First-principles data

monoclinic LuSbI6 in C2 was studied in r²SCAN+rVV10 shifted to the HSE06 gap, where its direct-transition absorption onset at α = 1 × 10⁴ cm⁻¹ equals 3.12 eV, its computed absorption onset energy minus bandgap equals 0.10 eV, its direct-transition absorption onset at α = 10 × 10⁴ cm⁻¹ equals 3.23 eV, its coefficient of direct absorption for 589 nm light equals 0.00 per μm and its ideal solar cell efficiency η (thickness L = 0.5 μm, direct absorption) equals 3.1 %. the β-In0.5Ga1.5O3–β-Al0.75In0.25GaO3 heterointerface (substrate: β-In0.25Ga1.75O3(001)) was studied in a dielectric-dependent hybrid with spin–orbit coupling, where its conduction band offset ΔE_c (positive if lower in the first layer) equals 0.653 eV, its computed band gap E_g of the first layer equals 4.56 eV and its computed band gap E_g of the second layer equals 5.30 eV. monoclinic Rb4HCl2Br in P2/m ([100] axis strained uniaxially by +0.5%) was studied in HSE06, where its computed minimum direct energy gap equals 4.675 eV, its strain energy per atom equals 0.045 meV atom⁻¹ and its σ (uniaxial, tension positive) equals 0.079 GPa. Within r2SCAN, the (0001) surface of Mg5Ta3N8 in R-3m (ending in half a plane of Mg over 4 N) is found to have an avg. surface energy γ_s of 2.18 J/m² and a tensile surface stress averaged over both faces and all in-plane directions of -1.8 N/m. Within r²SCAN with HSE06 band edges, an In dopant on a Cd site (In_Cd) in tetragonal Cd2OSe in I-42d (growth conditions giving the lowest defect formation energy) (remark: further charges may be stable) is found to have an E_f(q = +1, E_F = E_VBM) of -0.80 eV and an E_f(q = 0, E_F = E_VBM) of 0.03 eV. Within HSE06, orthorhombic MnCmO3 in Pnma is found to have a computed energy gap of 1.74 eV. Within r2SCAN, rhombohedral Sr2Pt6AlP in R-3m is found to have a C11 of 177 GPa, a C12 of 89.9 GPa, a C13 of 110 GPa, a C33 of 139 GPa, a C44 of 24.7 GPa and a C14 of -10.1 GPa. Within r²SCAN with HSE06 band edges, Sn on Ga's site in Ga4SnO7 in Pmn21 (site 4b at 0.24 0.68 0.02) is found to have an E_ZPL (hole capture, initial charge -1) of 2.38 eV, a d_FC (hole capture, initial charge state -1) of 1.22 eV, a mean phonon energy of the q → q + 1 hole-capture transition with q = -1 of 40 meV, a classical barrier ΔE_b for non-radiative hole capture in the -1 charge state of 0.28 eV, an emission maximum assuming radiative hole capture by a center of charge -1 of 1.16 eV and an emission linewidth at room temperature for hole capture by the -1 charge state of 0.64 eV. monoclinic PtRhCo8 in P2_1/m (2/2 SL) was studied in PBEsol, where its heat of formation equals 0.02 eV/atom. Within r2SCAN, orthorhombic YPt2Cu3 in Imm2 is found to have an Y 4d PDOS at E_F (states/eV/Y atom) of 0.24, a Pt 5d PDOS at E_F (states/eV/Pt atom) of 0.12 and a Cu 3d PDOS at E_F (states/eV/Cu atom) of 0.059. Within r²SCAN+rVV10, orthorhombic RbGdZnTe3 in Cmcm is found to have a m_e* (DOS) of 2.9 m_0, a conduction band effective density of states N_c at room temperature of 1.2e+20 per cm³, an energy difference from the first conduction band to the next with the same spin of 0.00 eV, a hole effective mass m_h* of 0.51 m_0, a m*_DOS,h of 0.84 m_0 and an effective density of states in the valence band at room temperature of 1.9e+19 per cm³. monoclinic Ti4Mo2C3Sb3 in C2/c was studied in r2SCAN, where its heat of formation equals -0.54 eV/atom.